First-principles data

Within SCAN, Hf2GeSiO8 (I-4) is found to have a calculated minimum vertical band gap of 5.266 eV.
CuAlTe2 (copper aluminum telluride) (I-42d) (at 1 GPa) was studied in DD-r2SCANH, where its calculated minimum vertical band gap equals 2.233 eV. In the lab, CuAlTe2 (I-42d) at ambient pressure shows a band gap of 2.06 eV (approximate).
Within HISS+SOC, LaNiBi intermetallic (F-43m) ([001]–[110] shear strain: +1.2%) is found to have a calculated minimum vertical band gap of 0.966 eV, an energy difference ΔE with respect to the unstrained lattice of 0.321 meV atom⁻¹ and a shearing stress (τ) of 0.344 GPa.
Within HSE06, Ca5MgSe6 (calcium magnesium selenide) (P-62m) is found to have a calculated minimum vertical band gap of 3.200 eV.
Within HSE06, wurtzite InSb (P63mc) (-2.4% uniaxial strain along [0001]) is found to have a calculated minimum vertical band gap of 0.431 eV, an energy difference ΔE with respect to the unstrained lattice of 5.282 meV atom⁻¹ and a uniaxial tensile stress (negative in compression) of -2.048 GPa. Experimentally, unstrained InSb (sphalerite, F-43m) has a band gap of 0.18 eV (at Γ).
SbSCl (P3m1) was studied in HSEsol, where its calculated minimum vertical band gap equals 1.702 eV.
Within HSE06, ordered In0.2Ga0.4Al0.4Sb (I-4m2) is found to have a calculated minimum vertical band gap of 0.997 eV.
Within HSE06, the (110) surface of Li2CaI4 (lithium calcium iodide) (C2/m) (slab thickness = 13.0 Å) is found to have a calculated minimum vertical band gap of 4.953 eV.
wurtzite ZnSe (P63mc) was studied in PBE0, where its calculated minimum vertical band gap equals 3.098 eV. Measurements on it find a band gap of 2.8 eV (wurtzite, 300 K, direct).
Within optB88-vdW, tetragonal BaWO4 (at 4.5 GPa) is found to have a calculated minimum vertical band gap of 4.785 eV.
wurtzite-derived BeSiN2 ((001) in-plane biaxial strain of +1.6%) was studied in GW (G0W0 from r2SCAN), where its calculated minimum vertical band gap equals 7.223 eV.
Within HSE06, LiNbO2 (P63/mmc) (+1.6% biaxial strain in the (11-20) plane) is found to have a calculated minimum vertical band gap of 2.253 eV.
ZnZrF6 (zinc zirconium fluoride) (R-3) (+0.8% [0001] uniaxial strain) was studied in ωB97X, where its calculated minimum vertical band gap equals 14.20 eV.
Within HSE06, YSiNO2 (Imma) is found to have a calculated minimum vertical band gap of 3.806 eV.
Within HSE06, CdAs2 (cadmium arsenide) (I4_122) is found to have a calculated minimum vertical band gap of 1.497 eV.
The (001) surface of RbNaCdO2 (rubidium sodium cadmium oxide) (C2/c) (slab thickness = 9.6 Å) was studied in HSE06, where its calculated minimum vertical band gap equals 2.486 eV.